Computed values

Mg2OSe (Pmmn) / DFT (r2SCAN) / electron polaron coupling constant α 1.21 / Eb (electron polaron) 63 meV / effective mass of the electron polaron 0.31 m₀ / hole polaron coupling constant (Froehlich alpha) 2.78 / stabilisation energy of the hole polaron 148 meV / effective longitudinal optical phonon frequency 51 meV
Ba3PdAl10O20 (C2/m) / DFT (r2SCAN) / electron polaron coupling constant α 19.3 / hole polaron coupling constant (Froehlich alpha) 8.77 / effective longitudinal optical phonon frequency 54 meV